With DFT-PBEsol, we obtain for Zr2VAuN [P4/mmm] a conventional cell volume of 77.22 Å³, a number of formula units Z of 1 and a volume per atom of 15.44 Å³.
With DFT (LDA), we obtain for zinc sulfide (ZnS) [P6_3/mmc] a unit cell volume (Z = 2) of 61.84 Å³ and a volume per atom of 15.46 Å³.